First-principles data

Task: estimate the r²SCAN result for GaZr4N3 (space group P63/mmc).
Answer: cell volume (16 atoms) 225.1 Å³

Task: estimate the PBEsol result for Sc4Sb2AsP (space group P-3m1).
Answer: unit cell volume (8 atoms) 173.2 Å³

Q: What does PET-OMAD-S (machine-learned potential) give for Rb3AsSe4 (space group I-43m)?
A: The cell volume V is 546.4 Å³ and the number of atoms in the cell is 16.

Task: estimate the PET-OMAD-S (machine-learned potential) result for Mg2RuH6 (space group Fm-3m).
Answer: unit-cell volume 284.0 Å³, number of formula units Z 4 and volume per atom 7.889 Å³

Task: estimate the PBEsol result for CoFe4Ni (space group Pm).
Answer: volume of the unit cell (Z = 1) 65.65 Å³ and volume per atom 10.94 Å³

Task: estimate the PBEsol result for LaLi3P2 (space group P-3m1).
Answer: volume of the unit cell (6 atoms) 103.7 Å³

Task: estimate the PBEsol result for As2C2TiV3 (space group Cm).
Answer: cell volume 189.4 Å³ and number of formula units Z 2

Q: What does r²SCAN give for ZrSi2N4 (space group Cc)?
A: The unit cell volume (56 atoms) is 689.9 Å³ and the volume per atom is 12.32 Å³.